Calculated properties

formula & symmetry & theory & states at the Fermi level [per eV per atom] \\
\hline
Ba$_4$LaBi$_3$O$_{12}$ & Im-3m & DFT (r2SCAN) & 0.18 \\
CrRh2Pt & I-4m2 & DFT (r2SCAN) & 1.25 \\
Zr$_6$CoNi & Amm2 & DFT (r2SCAN) & 0.95 \\
Ca2Rh4SnSb3 & P-4m2 & DFT (r2SCAN) & 0.49 \\
CuAsO$_3$ & R-3 & DFT (r2SCAN) & 0.089 \\
YPt$_2$Zn$_2$ & P2$_1$/m & DFT (r2SCAN) & 0.39 \\
Ca3Zn3Al8 & Immm & DFT (r2SCAN) & 0.33 \\
VCr$_3$Al$_2$ & P4mm & DFT (r2SCAN) & 0.46 \\